Calculated properties

Sm₂InGe₂ (space group #127)
functional: DFT-r2SCAN
L* (CIELAB colour): 78
colour parameter a*: 3
b*: 0.00
metric chroma C*ab: 3

Ti₃Si (space group #139)
functional: DFT-r2SCAN
L* (CIELAB colour): 78
colour parameter a*: -1
b*: -1
metric chroma C*ab: 2